## InAlSb2 (R3m)
DFT (r2SCAN) results
volume of the conventional unit cell (hexagonal axes): 387.2 Å³
number of atoms in the cell: 12

## VMo5Sn2 (P-4m2)
DFT (PBEsol) results
unit cell volume (Z = 1): 127.8 Å³
volume per atom: 15.98 Å³

## zinc-blende cadmium(II) telluride (F-43m, No. 216)
PBEsol+D3(BJ) results
cell volume V (8 atoms): 265.9 Å³

## defect chalcopyrite zinc gallium telluride (I-4, No. 82)
PET-OMAD-S (machine-learned potential) results
unit cell volume: 413.3 Å³
number of formula units Z: 2

## Sc3SeO2 (Immm, No. 71)
hybrid DFT (HSE06) results
volume of the unit cell: 169.9 Å³
number of formula units Z: 2

## Pb4SSeTe2 (Pmm2)
DFT (PBE) results
cell volume: 254.8 Å³
number of formula units Z: 1

## MnPbO3 (R-3)
DFT (r2SCAN) results
unit cell volume (hexagonal axes, Z = 6): 473.5 Å³

## SmZnGe (P6_3/mmc, No. 194)
DFT (r2SCAN) results
volume of the conventional unit cell (12 atoms): 252.7 Å³

## ordered Zr0.5Ti0.5Si (Amm2, No. 38)
rev-vdW-DF2 results
conventional cell volume (8 atoms): 130.3 Å³

## Sr5Nb4O15 (P-3m1, No. 164)
DFT (PBEsol) results
unit cell volume: 315.2 Å³
number of formula units Z: 1

## Sn9C (R3m, No. 160)
DFT (r2SCAN) results
cell volume (hexagonal axes): 946.9 Å³
number of atoms in the cell: 30

## Ge7Sn (P3m1, No. 156)
DFT-LDA results
cell volume V: 191.8 Å³
number of formula units Z: 1

## CaZnO2 (R-3m, No. 166)
DFT (PBEsol) results
volume of the unit cell (hexagonal axes, 24 atoms): 274.9 Å³
volume per atom: 11.45 Å³

## Rb2Re3Se6 (C2/c, No. 15)
DFT (r2SCAN) results
unit cell volume: 2277 Å³
number of atoms in the cell: 88

## La2CoNi (Amm2, No. 38)
DFT (r2SCAN) results
cell volume (8 atoms): 192.7 Å³
volume per atom: 24.09 Å³

## SrNi2Sb2 (P-3m1)
DFT (PBEsol) results
unit cell volume (5 atoms): 113.9 Å³